Computed values

r2SCAN gives tetragonal ordered Mg₀.₂₅Hg₀.₇₅O in No. 139 a volume of the unit cell of 217.4 Å³ and a number of atoms in the cell of 16.
PBEsol gives monoclinic CdPbO₂ in No. 11 a volume of the unit cell of 149.6 Å³ and a number of formula units Z of 2.
PBEsol predicts that SrRuNi3O8 in R-3m (remark: doubtful) has a volume of the unit cell (hexagonal axes, 39 atoms) of 503.3 Å³ and a volume per atom of 12.91 Å³.
HSE06 predicts that rhombohedral In₄P₃Sb in No. 160 has a volume of the unit cell (hexagonal axes) of 668.7 Å³ and a number of formula units Z of 3.
r2SCAN gives Co2HfSi2 in I4/mmm a volume of the unit cell (10 atoms) of 130.7 Å³ and a volume per atom of 13.07 Å³.
r2SCAN gives orthorhombic Na₂CrS₂ in No. 72 a volume of the unit cell of 425.0 Å³ and a number of atoms in the cell of 20.
r2SCAN gives G-phase Nb₆Co₁₆Ge₇ a volume of the unit cell of 1467 Å³ and a number of formula units Z of 4.
r2SCAN+SOC gives tetragonal La₅LiS₈ in No. 82 a volume of the unit cell of 664.0 Å³ and a number of formula units Z of 2.
r2SCAN+rVV10 predicts that KCdZnCl5 in C2/c has a volume of the unit cell of 843.2 Å³ and a number of atoms in the cell of 32.
r2SCAN+rVV10 gives trigonal RbCo₂TeO₆ in No. 149 a volume of the unit cell of 150.1 Å³ and a number of atoms in the cell of 10.
r2SCAN+rVV10 gives monoclinic TlLaSiS₄ in No. 11 a volume of the unit cell (Z = 2) of 353.8 Å³.
r2SCAN gives monoclinic Ta₄Nb₂Zn₃C₃ in No. 15 a volume of the unit cell (Z = 4) of 687.8 Å³.
r2SCAN+rVV10 predicts that monoclinic Pb₂HgO₂I₂ in No. 12 has a volume of the unit cell of 358.5 Å³ and a number of formula units Z of 2.
rev-vdW-DF2 predicts that tetragonal CdZn₃S₄ in No. 99 has a volume of the unit cell of 169.0 Å³ and a number of formula units Z of 1.
r2SCAN predicts that LiBH4 in Pnma has a volume of the unit cell (24 atoms) of 205.7 Å³.
WC predicts that rhombohedral InGaSbAs in No. 160 has a volume of the unit cell (hexagonal axes, 12 atoms) of 350.2 Å³.
PBEsol predicts that monoclinic indium disilicate in No. 12 has a volume of the unit cell of 263.4 Å³ and a number of formula units Z of 2.
r2SCAN gives cubic perovskite calcium hafnate a volume of the unit cell of 67.35 Å³ and a number of formula units Z of 1.
PBEsol+D3(BJ) gives NaClF2 in R-3m a volume of the unit cell (hexagonal axes) of 177.2 Å³, a number of formula units Z of 3 and a volume per atom of 14.77 Å³.
r2SCAN predicts that HfTaBe4 in P6/mmm has a volume of the unit cell (Z = 1) of 73.14 Å³.
MS-B86bl predicts that trigonal CsCdGaCl₆ in No. 149 has a volume of the unit cell of 312.3 Å³, a number of formula units Z of 1 and a volume per atom of 34.70 Å³.
r2SCAN predicts that tetragonal SrPo₆Te₂ in No. 129 has a volume of the unit cell (18 atoms) of 668.9 Å³.
PBE predicts that monoclinic MgCd₂ZnSO₃ in No. 6 has a volume of the unit cell (8 atoms) of 136.7 Å³ and a volume per atom of 17.08 Å³.
EAM (force field) predicts that WMo3 in P2/m has a volume of the unit cell of 63.00 Å³ and a number of formula units Z of 1.